First-principles data

orthorhombic copper germanate (space group Pmma), O 1s level, reference: IrO2, in space group 136
functional: r2SCAN
BE relative to the VBM: 529.84 eV
XPS chemical shift: -0.16 eV
initial-state shift: -1.86 eV
core-level shift due to final-state effects: 1.70 eV

sillenite Bi₁₂TiO₂₀, Ti 2p3/2 level
functional: HSE06
BE relative to the VBM: 454.24 eV

baddeleyite-type tantalum oxynitride, O 1s level
functional: HSE06
BE relative to the VBM: 527.45 eV

Ba4Zr3TiO12 (space group I4mm), Zr 3d core level, reference: zirconium, in space group 194
functional: r2SCAN
BE relative to the VBM: 179.23 eV
XPS chemical shift: 0.43 eV
initial-state shift: -1.75 eV
core-level shift due to final-state effects: 2.18 eV

tetradymite-type Bi₂TeSe₂, Se 3d5/2 level
functional: HSE06
BE relative to the VBM: 52.32 eV

Pb2O3 (space group P21/c), O 1s core level
functional: HSE06
BE relative to the VBM: 526.89 eV

CuPt-ordered GaAlAs₂, As 3d5/2 level
functional: HSE06
BE relative to the VBM: 39.83 eV

monoclinic bismuth diselenide (space group C2/m), Se 3d level, reference: 2H-NbSe2, in space group 194
functional: r2SCAN
BE relative to the VBM: 53.56 eV
XPS chemical shift: 0.46 eV
initial-state shift: 0.31 eV
core-level shift due to final-state effects: 0.14 eV